DFT results

formula; space group; system; functional; calculated band gap [eV]; experiment
half-Heusler TiNiSn; F-43m; at 2.5 GPa; WC; 0.46; -
purple plague (AuAl2); Fm-3m; -; PBEsol; 0.00; band gap = 0 eV (a metal, no gap)